DFT results

[DFT-r2SCAN] hexagonal Mn₂Al₅ (P6₃/mmc, no. 194), (202̄1) face: surface energy σ = 1.6 J m⁻²